Computed values

At the r²SCAN level, AgZnIn3 in P21/m shows a formation energy of 0.06 eV per atom. At the r2SCAN with HSE06 band edges level, a native S interstitial (S_i) in olivine-type SnMg2S4 (growth conditions most conducive to defect formation) (remark: further charges may be stable) shows a formation energy with Fermi level at valence band top (charge +2) of -0.44 eV, a formation energy with Fermi level at valence band top (charge +1) of 0.55 eV, a formation energy with Fermi level at valence band top (charge 0) of 1.45 eV, a formation energy with Fermi level at valence band top (charge -1) of 4.35 eV and a formation energy with Fermi level at valence band top (charge -2) of 7.36 eV. At the r²SCAN level, tetragonal Sn3Pd12Sb in P4/mmm shows a states at the Fermi level per eV per atom of its element (Pd 4d) of 0.14, a states at the Fermi level per eV per atom of its element (Sn 5s) of 0.013, a states at the Fermi level per eV per atom of its element (Sn 5p) of 0.18, a states at the Fermi level per eV per atom of its element (Sb 5s) of 0.027 and a states at the Fermi level per eV per atom of its element (Sb 5p) of 0.48. At the r2SCAN+rVV10 level, the cubic TiN(100)/hexagonal WSe2(0001) interface shows a shortest distance across of 2.98 Å and an interface dipole of -1.23 eV. According to r2SCAN+U, the (110) surface of tetragonal V2MnO4 in I4_1/a (terminated by half a layer of Mn over 2 O, from the bulk band edges) has a surface electron affinity of 2.63 eV. At the GGA-PBEsol level, tetragonal Ti2Ba3O7 in I4/mmm shows a calculated band gap of 1.89 eV. According to WC, cubic CsNaTe in F-43m has a calculated band gap of 1.65 eV. At the r2SCAN+rVV10 level, P-3m1 Ho2O2Se(01-11) on P4/nmm SnO(001) shows a work of separation of 0.48 J/m², a shortest distance across of 3.26 Å and an interface dipole of 0.33 eV. At the HSE level, Rb2VF4 in I4/mmm (spins up-up-down) shows a magnetic moment of 0.14 μB per atom. At the r²SCAN level, tetragonal NiHf4Ge in I422 shows an absorption of a small sphere in water (400 to 700 nm) of 18 μm²/μm³ and an absorption of a small sphere in water (700 to 1350 nm) of 4.8 μm²/μm³. According to r2SCAN+rVV10, Cs2TlAgF6 in Fm-3m has a density of 6.12 g/cm³, an energy above competing phases of -22 meV/atom and a cohesive energy of 3.60 eV/atom. At the r²SCAN level, rhombohedral BiLaO3 in R3c shows a percent change of axes for 1 percent of volume (a) of 0.15 and a percent change of axes for 1 percent of volume (c) of 0.70. At the r2SCAN + SOC level, hexagonal Co5Zr in P6/mmm shows a magnetic anisotropy field of 5.9 T, a magnetic hardness parameter of 1.63, a bound on the energy product of 250 kJ/m³ and a spin magnetisation of 1.12 T. According to r²SCAN, hexagonal CoLu in P6_3/mmc has a largest atomic moment of 1.28 μB, a magnetisation of 0.00 T, a size of the spin polarisation at Fermi level of 0.00 % and a lead of parallel spins over the best other order of -26.8 meV per magnetic atom. At the HSE level, trigonal CsCm2Br6 in P-31m shows a calculated band gap of 0.69 eV. According to r²SCAN, hexagonal LaSrSi4N7 in P6_3mc has an energy above hull of 115 meV/atom, a cohesive energy of 5.80 eV/atom and a density of 4.41 g/cm³. According to r2SCAN+rVV10, monoclinic HfYCa2Sb4 in P2/m has a colour CIELAB (L*) of 67, a colour CIELAB (a*) of 4, a colour CIELAB (b*) of 13 and a colour CIELAB (C*) of 13. At the GGA-PBEsol level, the (100) surface of tetragonal Ni2RhFe in I4/mmm (t_film = 5.3 Å) shows a mean distance to the nearest neighbour of 2.473 Å, a distance between the film's outermost nuclei of 3.581 Å and a shortest distance between two atoms of 2.443 Å. According to r2SCANh, tetragonal ordered BaZr0.125Ti0.875O3 in I4mm has an electronic permittivity of 5.02, a lowest optical vibration at Γ of -182 cm⁻¹ and a highest vibration at Γ, with the longitudinal shift of 817 cm⁻¹. According to r²SCAN, paired Cu-on-In and In-on-Cu antisites in orthorhombic In2CuBa in Cmcm (charge: 0) has an energy to exchange two nearby atoms of 0.67 eV. According to r2SCAN with HSE06 band edges, interstitial H (H_i) in tetragonal CuBO2 in I-42d has a zero phonon line (hole capture at charge 0) of 1.46 eV, a relaxation energy (hole capture at charge 0) of 0.42 eV, an emission peak if radiative (hole capture at charge 0) of 1.03 eV and an emission width at 300 K (hole capture at charge 0) of 0.38 eV. According to rMS-RPBEl, rhombohedral TiMn2ZnO6 in R3 (-1.5% (0001) biaxial strain) has a magnetic moment of 0.20 μB per atom. At the r²SCAN level, orthorhombic Ir6RhTi5 in Immm shows a colour CIELAB (L*) of 80, a colour CIELAB (a*) of 1, a colour CIELAB (b*) of -1 and a colour CIELAB (C*) of 2. According to HSE, tetragonal WHfScO6 in P4_2nm has an electronic permittivity of 4.64, a refractive index of 2.16, a birefringence of 0.076, a reflectance below the gap of 0.134 and an electronic polarisability of 14.1 Å³ per formula unit.